r2SCAN with spin–orbit coupling gives KP15 [P-1] a SOC-induced valence-band spin splitting of 0.00 meV, a spin-splitting parameter α of the valence band of 0.00 eV Å, a conduction band spin-splitting energy of 0.00 meV and a conduction-band spin-splitting coefficient α of 0.00 eV Å.
r2SCAN gives Sc8RhGa2 [C2/m] (remark: metallic, and in good metals electrons carry most of the heat) a bulk-to-shear modulus ratio of 2.42, a speed of longitudinal sound waves of 5.16 km s⁻¹, a v_t of 2.66 km s⁻¹, an average sound velocity of 2.98 km s⁻¹, a Debye temperature (Θ_D) of 321 K and a κ_min of 0.76 W/mK.
r2SCAN with spin–orbit coupling predicts that zirconium diphosphide [Pnma, #62] (remark: The undoped crystal's own electrons and holes change the coefficient by 10 μV/K or more up to 10²¹ per cm³ at 300 K, up to 10²¹ at 600 K and up to 10²¹ at 900 K, and the second set's often at heavier doping and lower temperature too. Those values, of which some even have their sign reversed, hang on the overlap, and on giving electrons and holes the same relaxation time. r2SCAN can close a real gap. HSE06 gives these bands no gap) has a Seebeck coefficient α at 900 K without doping of -14 uV/K.
HSE06 gives CsRb2BP2 [C2/c] a calculated band gap of 2.41 eV.
HSE06 gives CaSnF6 [R-3] a calculated band gap of 7.88 eV.
r2SCAN predicts that La6Cu2Sn7 intermetallic [C2/m, #12] has a B of 61.2 GPa.
r2SCAN shifted to the HSE06 gap predicts that CdHf(PO4)2 [C2/m, #12] has a direct absorption edge (α = 1 μm⁻¹) of 6.32 eV, a calculated absorption onset relative to the band gap of 0.71 eV, a direct absorption edge (α = 10 μm⁻¹) of 6.96 eV, an absorption coefficient at 589 nm from direct transitions of 0.00 per μm and a maximum theoretical PV efficiency for a 0.5-micrometer-thick absorber (direct absorption only) of 0.0 %.
HSE06 predicts that lanthanum copper aluminum selenide (La2CuAlSe5) [Cmc21, #36] has a calculated band gap of 1.54 eV.
r2SCAN+rVV10 predicts that cesium mercury tin sulfide (Cs2Hg3Sn2S8) [P-1, #2] has a minimum Hg–S interatomic distance of 2.35 Å, a minimum Sn–S interatomic distance of 2.39 Å and a minimum Cs–S interatomic distance of 3.56 Å.
r2SCAN gives rubidium sodium calcium fluoride (Rb3NaCa2F9) [P-3m1, #164] a ρλ along the worst axis of 123 ×10⁻¹⁶ Ω m² and a degree of transport spin polarisation of -100 %.
r2SCAN+rVV10 predicts that BiIn2Se4 [Imma] has a formation enthalpy of -0.51 eV atom⁻¹.
r2SCAN+rVV10 predicts that indium tantalum selenide (InTa3Se6) [P63/mcm, #193] has a shear modulus G of 26.3 GPa, a Young's modulus (Y) of 62.1 GPa, a Poisson's ratio of 0.18, a density ρ of 7.56 g/cm³, a B of 20.8 GPa and a universal anisotropic index of 4.3.